DFT results

* Zr4SnSiC2 (P-6m2): r2SCAN modulus of rigidity (G) 94.0 GPa, Young's modulus 233 GPa, Poisson's ratio 0.24, density 6.49 g/cm3, hydrostatic bulk modulus 147 GPa, universal anisotropy index A^U 0.07
* Mo$_{3}$S$_{4}$Te$_{2}$ (P3m1, no. 156), -1% equibiaxial strain in (0001): r2SCAN+D3(BJ) out-of-plane strain ε$_{⊥}$ for the (0001) orientation 0.344 %